[PBEsol] GeSi2C2Sn [Imm2]: cell volume (12 atoms) = 176.9 Å³, volume per atom = 14.75 Å³
[PET-OMat-S (machine-learned potential)] ordered In0.25Al0.75N [P3m1]: cell volume (8 atoms) = 95.16 Å³
[HSE06] Cr4Al2O9 [P-3c1]: cell volume = 277.2 Å³, number of atoms in the cell = 30, volume per atom = 9.240 Å³
[PBEsol] Pd5Pt [C2/m]: cell volume = 175.7 Å³, number of atoms in the cell = 12
[rev-vdW-DF2] 1T-HfSe2: cell volume = 75.75 Å³, number of atoms in the cell = 3, volume per atom = 25.25 Å³
[AM05] hcp Mg [P6_3/mmc]: cell volume (2 atoms) = 45.20 Å³
[r2SCAN+rVV10] NbSe2Br2 [P-1]: cell volume = 261.0 Å³, number of formula units Z = 2
[r2SCAN+rVV10] ZrCuNaTe3 [Pnma]: cell volume (Z = 4) = 646.6 Å³, volume per atom = 26.94 Å³
[optB88-vdW] Hf2TaZr [Fm-3m]: cell volume = 334.4 Å³, number of formula units Z = 4
[r2SCAN] Zr2Pt2GeSn [R3m]: cell volume (hexagonal axes) = 371.2 Å³, number of formula units Z = 3
[PBEsol] PtK4P2 [R-3m]: cell volume (hexagonal axes, Z = 3) = 690.2 Å³
[r2SCAN] PbTlKBr4 [Imma]: cell volume (28 atoms) = 1172 Å³